DFT results

lutetium pyrosilicate (Lu2Si2O7) [P21/m] | MACE-MPA-0+D3(BJ) (machine-learned potential) | conventional cell volume: 268.6 Å³ | number of formula units Z: 2
CuIn2AlO5 [P3m1] | r2SCAN+rVV10 | cell volume (Z = 1): 106.3 Å³ | volume per atom: 11.81 Å³
Ba2ZrSnO6 [Fm-3m] | rigid-ion Morse (force field) | volume of the unit cell: 575.8 Å³ | number of formula units Z: 4
RbIrF7 [R3] | r2SCAN | unit cell volume (hexagonal axes): 447.1 Å³ | number of atoms in the cell: 27
NiAs-type BiPt [P63/mmc] | PET-OMat-S (machine-learned potential) | unit cell volume: 94.42 Å³ | number of formula units Z: 2 | volume per atom: 23.60 Å³
ordered Sr0.5Ca0.5TiO3 [Amm2] | HSE06 | unit cell volume: 235.0 Å³ | number of atoms in the cell: 20
NiCrF6 [R-3] | r2SCAN | unit cell volume (hexagonal axes, 24 atoms): 273.6 Å³ | volume per atom: 11.40 Å³
AsSb2Te4 [R-3m] | rVV10 | volume of the conventional unit cell (hexagonal axes): 674.1 Å³ | number of atoms in the cell: 21
Ti3Te2Se [R32] | HSE06 | unit cell volume (hexagonal axes, Z = 3): 347.3 Å³
Pb6ZnSTe6 [R3m] | r2SCAN | conventional cell volume (hexagonal axes, 42 atoms): 1358 Å³
TiWC2 [R-3m] | r2SCAN | conventional cell volume (hexagonal axes): 122.3 Å³ | number of formula units Z: 3
Cr2S3Se [P3m1] | r2SCAN+D3(BJ) | unit cell volume: 101.2 Å³ | number of formula units Z: 1
MgBe2Zn2S5 [R3m] | PBEsol | unit cell volume (hexagonal axes): 533.8 Å³ | number of atoms in the cell: 30
HfZr5AlAs2 [Amm2] | HSE06 | volume of the conventional unit cell: 361.3 Å³ | number of formula units Z: 2
CuRh3O6 [R3] | r2SCAN | unit cell volume (hexagonal axes): 310.2 Å³ | number of atoms in the cell: 30
Mg5In3 [Cmmm] | r2SCAN | volume of the unit cell (16 atoms): 360.3 Å³ | volume per atom: 22.52 Å³
In5PAs2Sb2 [R3m] | PET-MAD-S 1.6 (machine-learned potential) | volume of the unit cell (hexagonal axes): 910.0 Å³ | number of formula units Z: 3
Y7Pd2Au [Cmc21] | BEEF-vdW | cell volume: 1106 Å³ | number of atoms in the cell: 40
KBaFe4As4 [Cmmm] | r2SCAN | conventional cell volume: 427.2 Å³ | number of formula units Z: 2 | volume per atom: 21.36 Å³
HfSi5N8 [I-4] | PBE | unit cell volume (Z = 2): 299.2 Å³
B2 TiRu [Pm-3m] | PW91 | unit cell volume: 29.22 Å³ | number of formula units Z: 1
Li2RhSb [F-43m] | r2SCAN | cell volume V: 241.3 Å³ | number of atoms in the cell: 16
Ca2LaIrO6 [P21/c] | r2SCAN | cell volume V (Z = 2): 274.2 Å³
Cr3Ni12Zn [P4/mmm] | r2SCAN | unit cell volume: 176.3 Å³ | number of atoms in the cell: 16